Calculated properties

Sr4RhSn11O16 (space group P1) was studied in r2SCAN (remark: the magnetic order is undecided), where its total magnetic moment per formula unit equals 1.00 μB.